Computed values

Within r2SCAN+U, AcNpTiO$_{6}$ (P312) is found to have a magnitude of m$_{s}$(Np) with SOC of 1.69 μ_B and a total spin magnetic moment with spin-orbit coupling of 1.89 μB per formula unit.

Within r2SCAN+rVV10 and r2SCAN, W$_{3}$MoTe$_{2}$Se$_{6}$ (P$\bar{6}$m2) is found to have an average LO phonon energy of 31 meV.

TaAu$_{8}$ (I4/mmm) was studied in r2SCAN, where its n(Ta 5d) per atom summed over filled states equals 4.0, its Ta 5d-band center vs. E$_{F}$ (occupied states) equals -2.75 eV, its n(Au 5d) per atom summed over filled states equals 9.7 and its Au 5d-band center vs. E$_{F}$ (occupied states) equals -4.53 eV.

C$_{13}$H$_{19}$ClO$_{3}$ (P2$_{1}$) was studied in r2SCAN + spin-orbit coupling, where its valence-band spin splitting equals 0.00 meV and its spin splitting of the conduction band equals 0.00 meV.

Within r2SCAN, TiNbP (Pnma) is found to have a formation energy of -1.10 eV/atom.

N-type conduction in MoN$_{2}$ (molybdenum dinitride) (P6$_{3}$/mmc) was studied in r2SCAN + spin-orbit coupling (remark: The undoped crystal's own electrons and holes change the coefficient by 10 μV/K or more up to 10¹⁸ per cm³ at 900 K, and the second set's often at heavier doping and lower temperature too. Those values hang on the gap, and on giving electrons and holes the same relaxation time. r2SCAN usually makes a gap too narrow. HSE06 gives these bands a gap of 1.50 eV), where its absolute Seebeck coefficient S(T = 600 K) at doping level N = 1e+18 cm⁻³ equals -774 μV/K, its absolute Seebeck coefficient S(T = 600 K) at doping level N = 1e+19 cm⁻³ equals -577 μV/K, its absolute Seebeck coefficient S(T = 600 K) at doping level N = 1e+20 cm⁻³ equals -382 μV/K and its absolute Seebeck coefficient S(T = 600 K) at doping level N = 1e+21 cm⁻³ equals -201 μV/K.

Within r2SCAN, ordered ZnIn$_{1.5}$Ga$_{4.5}$ (Immm) is found to have a N(E$_{F}$) of 0.32 per eV per atom.

Hf9Mo4Ge (P63/mmc) was studied in r2SCAN, where its atomic volume equals 20.1 A^3/atom.

Within r2SCAN, Y2Mo2O7 (Fd-3m) is found to have a density ρ of 5.91 g/cm3, a cohesive energy per atom of 6.48 eV/atom and a density of states at the Fermi energy of 0.229 per eV per atom.

Within r2SCAN+rVV10, rhombohedral Cs$_{2}$O(0001)/monoclinic ScTaO$_{4}$(010) is found to have a work of separation of 0.354 J m-2, a closest atomic contact across the interface of 3.27 Å and an interfacial dipole shift of -1.18 eV.

Within HSE06 + spin-orbit coupling, p-type carriers in CsAs$_{4}$F$_{13}$ (I$\bar{4}$) (remark: The holes are so heavy that they may hop rather than move in bands, which the calculation assumes) is found to have an absolute Seebeck coefficient S(T = 300 K) at doping level N = 1e+18 cm⁻³ of 703 μV/K, an absolute Seebeck coefficient S(T = 300 K) at doping level N = 1e+19 cm⁻³ of 505 μV/K, an absolute Seebeck coefficient S(T = 300 K) at doping level N = 1e+20 cm⁻³ of 308 μV/K and an absolute Seebeck coefficient S(T = 300 K) at doping level N = 1e+21 cm⁻³ of 123 μV/K.

La$_{3}$Mg$_{4}$Lu (P4/mmm) was studied in HSE06, where its calculated E$_{g}$ equals 0.00 eV.

La$_{2}$Mg$_{4}$RuCu (Amm2) was studied in r2SCAN, where its unscreened Drude plasma energy equals 3.07 eV, its minimum unscreened plasma energy over polarizations equals 2.23 eV, its lowest plasmon energy equals 11.17 eV, its quasi-static Q$_{LSPR}$ (−ε$_{1}$/ε$_{2}$) at 633 nm equals 0.27, its solar absorptivity of the opaque material equals 40 % and its T$_{vis}$ of a 10 nm film equals 27 %.

Within r2SCAN+rVV10, C$_{9}$H$_{18}$N$_{2}$O$_{3}$S (P$\bar{1}$) is found to have a ΔE$_{hull}$ of 144 meV per atom, a cohesive energy per atom of 4.33 eV/atom and a density ρ of 1.39 g/cm3.

Within r2SCAN, YAu$_{2}$Zn$_{2}$Ga$_{2}$ (R$\bar{3}$m) is found to have an average Bader charge of Y of 1.73 e, an average Bader charge of Au of -1.05 e, an average Bader charge of Zn of 0.28 e and an average Bader charge of Ga of -0.09 e.

Mg$_{11}$Rh$_{2}$ (I$\bar{4}$3m) was studied in r2SCAN, where its N(E$_{F}$) equals 0.45 per eV per atom.